DFT results

* YTiFe11C (space group Imm2): r2SCAN unit cell volume 357.8 Å³, number of atoms in the cell 28
* Y3C4I2 (space group C2/m): rev-vdW-DF2 unit cell volume (18 atoms) 373.7 Å³